Calculated properties

Calculations on BaNiSe2 [P4/nmm] with r2SCAN yield a paramagnetic Curie temperature θ_p of -276 K.
With r2SCAN, we obtain for orthorhombic Co2ZrY [Amm2] (remark: With all its spins parallel, the crystal lies 7.4 meV per spin above this order in r2SCAN, which is far less than in the model. So its spins don't follow the model, and none of these values can be relied on) a paramagnetic Curie temperature θ_p of 419 K.
With r²SCAN+U, we obtain for Tl2Mn3F8 [C2/m] a paramagnetic Curie temperature θ_p of 17 K.
With r²SCAN+U, we obtain for monoclinic Co5Sr6O15 [C2] a paramagnetic Curie temperature θ_p of -30 K.
With r2SCAN, we obtain for orthorhombic CrVZr [Imma] a paramagnetic Curie temperature θ_p of -1660 K.
With r²SCAN+U+rVV10, we obtain for BiCu2Br6 [P-1] a paramagnetic Curie temperature θ_p of 205 K.
Calculations on MoFe4Al3 [P4/mmm] with r2SCAN (remark: The state that began with all its spins parallel has lost its moments, and lies 65 meV per spin above this order in r2SCAN, which is far less than parallel spins do in the model. So its spins don't follow the model, and none of these values can be relied on) yield a paramagnetic Curie temperature θ_p of -735 K.
With r2SCAN, we obtain for trigonal Ga2NiSe4 [P-3m1] a paramagnetic Curie temperature θ_p of -279 K.
With r2SCAN, we obtain for orthorhombic FeBi2SbO8 [Cmmm] a paramagnetic Curie temperature θ_p of 222 K.
With r²SCAN+U+rVV10, we obtain for monoclinic ScCoRbCl6 [C2] a paramagnetic Curie temperature θ_p of -1.1 K.
Calculations on LuCo3B2 [P6/mmm] with r2SCAN yield a paramagnetic Curie temperature θ_p of 74 K.
Calculations on MnInO3 [P63cm] with r2SCAN yield a paramagnetic Curie temperature θ_p of -351 K.
With r²SCAN+U+rVV10, we obtain for rhombohedral NiMg3Cl8 [R-3m] a paramagnetic Curie temperature θ_p of -15 K.
Calculations on orthorhombic InFeCaO4 [Cmcm] with r²SCAN+U yield a paramagnetic Curie temperature θ_p of -20 K.
Calculations on monoclinic Co2AgCsCl6 [C2/c] with r²SCAN+U+rVV10 yield a paramagnetic Curie temperature θ_p of -62 K.
With r²SCAN+U, we obtain for tetragonal CuAl2O4 (copper aluminate) [I41/amd] a paramagnetic Curie temperature θ_p of -17 K.